r²SCAN+rVV10 gives Ga2 Mg1 Te4 in I-4, no. 82 an electron effective mass in the ab plane of 0.48 m0 and a c-axis electron effective mass of 0.39 m0.

r²SCAN predicts that Be1 Ga2 S4 in I-4, no. 82 has a shortest Be–S bond length of 2.13 Å and a shortest Ga–S bond length of 2.28 Å.

r²SCAN gives YSc6S8 in Fm-3m a partial DOS of Y 4d states at EF per eV and Y atom of 0.57, a partial DOS of Sc 3d states at EF per eV and Sc atom of 0.71 and a partial DOS of S 3p states at EF per eV and S atom of 0.057.

r²SCAN+rVV10 gives Cd1 Hg2 K2 S4 in Pbcn, no. 60 a ΔEf of -0.83 eV/atom.

RPA@r²SCAN gives C1 Hg2 in Fm-3m, no. 225 a ΔEf of 1.52 eV/atom.

r²SCAN+D4 predicts that S1 Ta2 in P4/nmm, no. 129 has a modulus of rigidity of 66 GPa and a Young's modulus E of 161 GPa.

r²SCAN predicts that Cu3 Hf2 Li3 in P4/mmm, no. 123 has a volume of 16.7 A^3/atom.

PBEsol+D3(BJ) gives In at the Al position (In_{Al}) in Al2 Ca2 Se5 in P-3m1, no. 164 (1 of 8 replaced) (remark: doubtful: it includes the strain energy of another functional's geometry) a substitution energy of 0.65 eV.

r²SCAN+rVV10 predicts that Hf2 S1 Se5 Zr1 in P3m1, no. 156 (under 0.5 GPa pressure) has a unit-cell parameter a of 3.737 Å, a c-axis length of 18.23 Å, a density ρ of 6.592 g/cm^3, an average nearest-neighbor distance of 2.645 Å, a minimum distance from Hf to its nearest neighbors of 2.664 Å and a longest Hf bond length in the first coordination shell of 2.664 Å.

r²SCAN+rVV10 gives ML WSe2 in contact with Ti (0001) an ideal work of separation (unrelaxed) of 1.49 J/m2, an interfacial spacing of 2.39 Å, a WF of the contact of 4.66 eV and a ΔE_vac on adding the sheet of -0.455 eV.

r²SCAN-L predicts that N in P-1, no. 2 (under 3 GPa pressure) (remark: doubtful) has a direction-averaged hole mass mh (harmonic mean) of 4.697 m0.

r²SCAN gives Ag3 S4 V1 in Pmn2_1, no. 31 an average volume of silver atoms by Bader partitioning of 21.3 Å3, an average volume of vanadium atoms by Bader partitioning of 10.0 Å3 and an average volume of sulfur atoms by Bader partitioning of 25.7 Å3.

r²SCAN+SOC predicts that a neutral vacant Zr site (Va_{Zr}) in a sheet of S6 Ta1 Zr2 (27-atom supercell) (remark: doubtful) has an E_vac − EF of 6.73 eV.

r²SCAN predicts that Fr3HI2 in P-3m1 has an electron effective mass of 0.44 m0.

r²SCAN predicts that Al4 Ni1 Sc2 Si2 in I4/mmm, no. 139 has an unscreened intraband plasma energy of 3.68 eV, a lowest unscreened intraband plasma energy over electric-field directions of 1.89 eV, a lowest bulk plasmon energy of 16.47 eV, a solar absorptance αs (opaque) of 48 %, a visible transmittance T_vis at a film thickness of 10 nm of 24 % and a width of the energy range where the principal components of Re ε differ in sign of 0.22 eV.

PBEsol gives InVO4 in I41/a a modulus of rigidity of 38 GPa and a Young's modulus E of 105 GPa.

r²SCAN+rVV10 predicts that Cl2 I2 Rb6 Se1 in C2/m, no. 12 has a ΔEf of -1.73 eV/atom.

r²SCAN with HSE06's shift gives amorphous Si57Al24Zr10B9 oxynitride with 16% N (remark: a learned potential made the glass) a calculated Tauc optical gap of 4.26 eV and a refractive index (633 nm) of 1.672.

r²SCAN gives H1 Po1 Y1 in P-6m2, no. 187 a density of states effective mass for electrons of 1.3 m0, an effective density of states in the conduction band at room temperature of 3.7e+19 cm^-3, a splitting between the lowest and second-lowest conduction bands of 0.00 eV, a hole effective mass of 0.28 m0, a hole density-of-states effective mass of 0.32 m0 and a valence-band effective DOS at room temperature of 4.6e+18 cm^-3.

r²SCAN+U+rVV10 gives Br6 Cs1 Mg1 Ti1 in C2, no. 5 a ΔEf of -1.65 eV/atom.

r²SCAN+U predicts that Rb2ZnCo3F12 in P-1 has a saturation magnetic polarisation Js of 0.13 T.

r²SCAN+rVV10 gives non-crystalline 74SnO2·26ZnO (remark: a learned potential made the glass) an optical dielectric constant of 4.33 and an ε(0) of 15.4.

r²SCAN+rVV10 gives the RbIO3 (11-20) [R3m]/InGaSb2 (100) [P-4m2] [zincblende (110)] interface a work of separation of 0.50 J/m2, a minimum interfacial distance of 2.33 Å and an interface dipole (ID) of -1.41 eV.

DD-r²SCANH with spin-orbit coupling gives Sr2Cu2ZrS5 in C2/m a calculated E_gap of 0.95 eV.